Calculated properties

Q: What does WC give for PbSi₃ in R3m, no. 160?
A: The cell volume (hexagonal axes, Z = 3) is 291.4 Å³ and the volume per atom is 24.28 Å³.

Q: What does r2SCAN+rVV10 give for KCa2BiCl8 in P2/m?
A: The cell volume (12 atoms) is 350.8 Å³ and the volume per atom is 29.23 Å³.

Q: What does LDA give for Sn₃C in P3̄m1, no. 164?
A: The cell volume (8 atoms) is 181.3 Å³.

Q: What does MACE-MPA-0 (machine-learned potential) give for Co₂Al₂WTi in Imm2, no. 44?
A: The cell volume (Z = 2) is 159.8 Å³ and the volume per atom is 13.32 Å³.

Q: What does MACE-MPA-0+D3(BJ) (machine-learned potential) give for Cu₂ScLaO₄ in P3̄m1, no. 164?
A: The cell volume (Z = 1) is 123.7 Å³.

Q: What does PBEsol give for Ca2Sc3GaTe8 in Pm?
A: The cell volume (Z = 1) is 437.4 Å³ and the volume per atom is 31.24 Å³.

Q: What does r2SCAN give for AlNiNO in P4/nmm, no. 129?
A: The cell volume (Z = 2) is 82.94 Å³.

Q: What does PBEsol give for SnLi₈GeO₈ in Amm2, no. 38?
A: The cell volume is 361.7 Å³ and the number of atoms in the cell is 36.

Q: What does PBEsol give for PbMg in P6̄m2, no. 187?
A: The cell volume (2 atoms) is 51.67 Å³.

Q: What does PET-OMat-S (machine-learned potential) give for Zn₄W₂TiSc₅ in I4mm, no. 107?
A: The cell volume is 441.5 Å³ and the number of formula units Z is 2.

Task: estimate the GFN1-xTB (tight binding) result for AlGaAs2 in Pmn21.
Answer: cell volume 182.4 Å³ and number of atoms in the cell 8

Q: What does optB86b-vdW give for spodumene (AlLiSi₂O₆)?
A: The cell volume (Z = 4) is 395.2 Å³.

Task: estimate the PET-OMAD-S (machine-learned potential) result for Al₂GaInN₄ in I4̄, no. 82.
Answer: cell volume 189.0 Å³ and number of atoms in the cell 16

Q: What does HSE06+D3 give for rock-salt EuTe in Fm-3m?
A: The cell volume (Z = 4) is 271.6 Å³.

Task: estimate the HSE06 result for K₂GeBr₄ in C2/m, no. 12.
Answer: cell volume (14 atoms) 464.0 Å³ and volume per atom 33.14 Å³

Task: estimate the PBEsol result for RuTi₂B₂ in P4/mbm, no. 127.
Answer: cell volume (Z = 2) 106.8 Å³

Q: What does PET-OMat-S (machine-learned potential) give for MoZrTi₂C₄ in C2/m, no. 12?
A: The cell volume (16 atoms) is 173.8 Å³.

Q: What does HSE06 give for Rb2CaZn2S4 in C2/m?
A: The cell volume (Z = 2) is 458.4 Å³.

Q: What does MACE-MPA-0 (machine-learned potential) give for GaNO₄ in P3₁21, no. 152?
A: The cell volume is 194.8 Å³ and the number of formula units Z is 3.

Q: What does PBE+D3(BJ) give for MgB₂Br₈ in P3̄m1, no. 164?
A: The cell volume (Z = 1) is 332.9 Å³.

Task: estimate the r2SCAN+rVV10 result for NbCu₂CsSe₂S₂ in P4̄, no. 81.
Answer: cell volume (Z = 4) 973.4 Å³ and volume per atom 30.42 Å³

Task: estimate the r2SCAN result for Ta₂HfMg₃Nd₂La₂Ba₂O₁₈ in P2₁/c, no. 14.
Answer: cell volume 783.0 Å³, number of formula units Z 2 and volume per atom 13.05 Å³

Q: What does r2SCAN give for Zr₃NaN₄ in Pm3̄m, no. 221?
A: The cell volume (8 atoms) is 94.88 Å³.

Task: estimate the PBEsol result for Ti₂Zr₃TaN₆ in P3̄m1, no. 164.
Answer: cell volume (12 atoms) 128.8 Å³